Computed values

crystal	symmetry	functional	magnetisation [T]	spin polarisation at Fermi level [%]
Hf-Cr-Al compound HfCrAl	No. 38	r2SCAN meta-GGA	0.27	6